Ru$_{2}$FePd$_{5}$ [#139]; HSEsol (remark: not the ground state; doubtful); unit-cell volume 227.3 Å³; number of formula units Z 2
Al$_{3}$Ga$_{3}$S$_{6}$TeSe$_{2}$ [#8]; r2SCAN; unit-cell volume (30 atoms) 708.9 Å³; volume per atom 23.63 Å³
Mg$_{2}$La$_{2}$Sb$_{2}$C [#139]; r2SCAN+D3(BJ)-ATM; unit-cell volume (14 atoms) 348.0 Å³; volume per atom 24.86 Å³
Na$_{5}$C$_{4}$S$_{2}$ [#164]; r2SCAN; unit-cell volume 622.4 Å³; number of atoms in the cell 33
NaMn$_{2}$P$_{2}$ [#164]; r2SCAN; unit-cell volume (Z = 1) 96.15 Å³
SiO$_{2}$ [#141]; PBEsol+U; unit-cell volume (Z = 4) 103.6 Å³
Zn$_{3}$BeSe$_{4}$ [#121]; r2SCAN; unit-cell volume 339.4 Å³; number of formula units Z 2
monoclinic Nd$_{2}$Ti$_{2}$O$_{7}$ [#4]; revPBE+D3; unit-cell volume 546.0 Å³; number of atoms in the cell 44